B1 Ru6 Zr2 [#225]; PBEsol; net moment per formula unit 0.00 μB
Mo1 Ni2 Sn1 [#225]; PBEsol (remark: another spin order may be lower); total spin moment per formula unit 1.04 μB
Fe1 O7 P2 Sr1 [#14]; r2SCAN+U; net magnetic moment per formula unit 0.00 μB
Fe3 Na1 O5 [#9]; PBE; total spin moment per formula unit 0.00 μB
La3CrTi3O12 [Pm]; r2SCAN+U; net magnetic moment 0.00 μB per formula unit
Cu1 Rh1 [#187]; LDA (remark: doubtful); net magnetic moment 0.20 μB/formula unit
Hg5 Se1 Te4 [#82]; r2SCAN+rVV10; magnetic moment 0.00 μB/formula unit
BaMn2PAs [I4mm]; PBEsol (remark: other calculations of this phase find no net moment); total magnetic moment 2.97 μB/formula unit
Rh2CoSb [I4/mmm]; r²SCAN; total spin moment per formula unit 2.21 μB
CaCe3Se4 [Cmmm]; PBEsol+SOC (remark: another spin order may be lower); total spin moment 2.74 μB per formula unit
BaSr6Ca8 [R-3]; r²SCAN; total spin moment per formula unit 0.00 μB
Cu1 Ge1 P1 S1 [#160]; r2SCANh; net magnetic moment 0.00 μB per formula unit
Ga2 Gd1 [#191]; LDA (remark: other calculations of this phase find no net moment); magnetic moment per formula unit 7.10 μB
Cr1 I6 O18 Tl2 [#148]; PBE+U (remark: another spin order may be lower); net moment 2.00 μB/formula unit
Hf1 O3 Tl2 [#63]; r²SCAN; magnetic moment 0.00 μB per formula unit
C2 K2 Ni1 [#164]; r2SCAN+rVV10; magnetic moment per formula unit 0.00 μB